First-principles data

| Crystal | Space group | Case | Functional | Remark | Dissociation barrier of adsorbed O₂ (RPBE) [eV] | RPBE dissociative adsorption energy of O₂ (adjacent fragments) [eV] |
|---|---|---|---|---|---|---|
| MnIr₂ | Cmmm, orthorhombic | (311) face | RPBE | on (311), next to Ir and Mn | 0.21 | -3.16 |